{"formula": "RaLaF5", "sg": "#15", "xc": "r2SCAN", "mean Bader charge (Ra) [e]": 1.78, "mean Bader charge (La) [e]": 2.37, "mean Bader charge (F) [e]": -0.83}